WCo3 [R-3m]
functional: v2-sregTM
remark: another spin order may be lower
magnetic moment: 1.02 μB per formula unit

trigonal As2Mn2Sr [P-3m1]
functional: r²SCAN
remark: not the ground state
magnetic moment: 6.64 μB per formula unit

monoclinic F7Mn2W [C2/m]
functional: r2SCAN+U
magnetic moment: 0.00 μB per formula unit

rhombohedral InO6Sb2Sc [R3]
functional: r2SCAN+rVV10
magnetic moment: 0.00 μB per formula unit

Ba3Ta4O12 [Im-3m]
functional: GGA-PBEsol
magnetic moment: 0.00 μB per formula unit

tetragonal Au2Cu2O3 [I4_1/amd]
functional: HSE
remark: doubtful; other calculations of this phase find no net moment
magnetic moment: 2.00 μB per formula unit

hexagonal Au3Tm [P6_3/mmc]
functional: GGA-PBE
remark: 4f moments left out
magnetic moment: 0.00 μB per formula unit

monoclinic AlO8TlV2 [C2/m]
functional: r²SCAN
magnetic moment: 0.00 μB per formula unit

triclinic Ba7Ca8NiO32 [P1]
functional: PBE0
magnetic moment: 0.00 μB per formula unit

La3AlS6 [Cmc21]
functional: HSE06+D3
magnetic moment: 0.00 μB per formula unit

monoclinic CeNaP2Se6 [P2_1/c]
functional: BEEF-vdW
magnetic moment: 1.0 μB per formula unit

rhombohedral InIr2NbS6 [R3]
functional: r2SCAN+rVV10
magnetic moment: 0.00 μB per formula unit

orthorhombic Li3O4Tc [Cmmm]
functional: r²SCAN
magnetic moment: 0.00 μB per formula unit

tetragonal CaCrMnP2 [I-4m2]
functional: r²SCAN
remark: doubtful: it relaxed to a cell whose proportions differ from the given one's by over 8%; other calculations of this phase find no net moment
magnetic moment: 4.43 μB per formula unit

trigonal ReS7TeW3 [P3m1]
functional: r2SCAN+D3(BJ)
remark: another spin order may be lower
magnetic moment: 0.56 μB per formula unit

orthorhombic N3TaZn2 [Cmc2_1]
functional: HSE
magnetic moment: 0.00 μB per formula unit